DFT results

[DFT (LDA)] Hf2S4Br3Cl [P1]: conventional cell volume (10 atoms) = 232.0 Å³
[DFT (LDA)] VSe2 [P-3m1] (remark: not the ground state): conventional cell volume = 54.46 Å³, number of formula units Z = 1
[r2SCAN+U] OsCrO4 [P2/c]: conventional cell volume (Z = 2) = 123.2 Å³, volume per atom = 10.27 Å³
[GFN1-xTB (tight binding)] Al2GaIn2P5 [Cm]: conventional cell volume = 466.7 Å³, number of formula units Z = 2, volume per atom = 23.34 Å³
[PET-MAD-S 1.6 (machine-learned potential)] RbBe4As3 [P4/mmm]: conventional cell volume = 142.9 Å³, number of atoms in the cell = 8, volume per atom = 17.86 Å³
[DFT-PBEsol] fluorite-type NiSi2: conventional cell volume (Z = 4) = 156.5 Å³
[vdW-DF-cx] Mg2TeBr2 [R-3m]: conventional cell volume (hexagonal axes) = 406.4 Å³, number of atoms in the cell = 15, volume per atom = 27.09 Å³
[SevenNet-0 (machine-learned potential)] Ga2CdO4 [P-42m]: conventional cell volume (Z = 1) = 102.6 Å³, volume per atom = 14.65 Å³
[DFT-PBE] PbBaO3 [P6_3/mmc]: conventional cell volume = 184.6 Å³, number of formula units Z = 2, volume per atom = 18.46 Å³
[RPBE] Pt2Ce [Fd-3m]: conventional cell volume (24 atoms) = 479.5 Å³, volume per atom = 19.98 Å³
[DFT-r2SCAN] BaMg2O3 [Immm]: conventional cell volume (12 atoms) = 158.7 Å³
[DFT-r2SCAN] ZrCeSr2O6 [P2_1/c]: conventional cell volume = 298.2 Å³, number of formula units Z = 2, volume per atom = 14.91 Å³